Computed values

HSE gives AuK3O2 (Pnnm) a volume of the conventional unit cell (12 atoms) of 271.9 Å³. r²SCAN+U predicts that WLiF4 (Cmmm) has a cell volume of 145.1 Å³ and a number of formula units Z of 2. DFT-LDA predicts that Al8CuRhW2 (P312) has a unit cell volume of 172.3 Å³ and a number of formula units Z of 1. r²SCAN+rVV10 predicts that CuCrP2Se6 (C2) has a cell volume V (Z = 2) of 443.4 Å³. r²SCAN predicts that CaMgCd2Se4 (P2/m) has a volume of the unit cell of 186.0 Å³, a number of atoms in the cell of 8 and a volume per atom of 23.24 Å³. SevenNet-l3i5 (machine-learned potential) gives NiIr4Y5 (P4/mmm) a unit cell volume (Z = 1) of 202.5 Å³. r²SCAN+D3(BJ) gives C18H14O2S2 (P-1) a volume of the unit cell of 367.0 Å³ and a number of atoms in the cell of 36. r²SCAN+rVV10 predicts that In2BiS4 (Imma) has a unit-cell volume of 717.4 Å³ and a number of formula units Z of 4. TM predicts that Hg3CdS2TeSe (Amm2) has a unit cell volume of 459.5 Å³ and a number of formula units Z of 2. MACE-MPA-0 (machine-learned potential) gives PtRe3S4Te4 (R3m) a unit cell volume (hexagonal axes) of 834.4 Å³, a number of formula units Z of 3 and a volume per atom of 23.18 Å³. r²SCAN predicts that NbCuCa2O6 (P2_1/c) has a cell volume V of 228.0 Å³ and a number of atoms in the cell of 20. GGA-PBEsol gives Nb3RuC2N2 (P3m1) a conventional cell volume of 85.62 Å³ and a number of formula units Z of 1.